Calculations on monoclinic Sb₂(SeO₃)₂(SeO₄) [#15] with derived from DFT (r²SCAN) yield a band gap of the r2SCAN run from which G0W0 starts of 4.10 eV.

Calculations on orthorhombic ordered CdSe₀.₇₅S₀.₂₅ [#31] with derived from DFT (r²SCAN) yield a band gap of the r2SCAN run from which G0W0 starts of 1.22 eV.